Computed values

At the r²SCAN-L level, BaCaTe2 (No. 123) shows a unit cell volume of 153.1 Å³ and a number of formula units Z of 1.

At the r²SCAN level, K4BeMnS4 (No. 131) shows a unit-cell volume of 504.2 Å³ and a number of formula units Z of 2.

According to HSE06, PdAu5InSb (Amm2) has a unit cell volume (16 atoms) of 294.5 Å³.

At the PET-OMat-S (machine-learned potential) level, CoPt (No. 194) shows a unit cell volume (Z = 2) of 54.34 Å³.

At the r²SCAN+SOC level, Ti5NbC3N3 (No. 156) shows a volume of the unit cell (12 atoms) of 120.1 Å³.

At the r²SCAN+D3(BJ)-ATM level, MgP4O8 (No. 2) shows a unit cell volume (Z = 1) of 167.4 Å³ and a volume per atom of 12.88 Å³.

According to optPBE-vdW, AuCuInGaTe4 (No. 82) has a unit cell volume (Z = 2) of 506.9 Å³.

According to PBE, Co2V4Si5 (No. 72) has a conventional cell volume of 543.4 Å³ and a number of atoms in the cell of 44.

According to PBE+D3(BJ), WReS4 (No. 187) has a cell volume V of 102.9 Å³ and a number of formula units Z of 1.

According to LDA, Cd2MnO4 (No. 69) has a unit cell volume of 307.3 Å³ and a number of formula units Z of 4.

At the vdW-DF2 level, eta-TiNi3 (P63/mmc) shows a volume of the conventional unit cell of 201.3 Å³ and a number of formula units Z of 4.

According to r²SCAN, HfZrGa2 (Amm2) has a conventional cell volume of 150.8 Å³, a number of atoms in the cell of 8 and a volume per atom of 18.85 Å³.

At the EAM (force field) level, TaNi3 (No. 221) shows a volume of the unit cell (4 atoms) of 47.43 Å³ and a volume per atom of 11.86 Å³.

At the PBE level, NiPS3 (No. 12) shows a volume of the conventional unit cell (20 atoms) of 433.0 Å³.

At the r²SCAN level, Zr2WN4 (No. 8) shows a conventional cell volume of 525.8 Å³ and a number of formula units Z of 6.

According to PET-OMat-S (machine-learned potential), BaMg2Sb2 (P-3m1) has a volume of the unit cell (5 atoms) of 165.7 Å³ and a volume per atom of 33.13 Å³.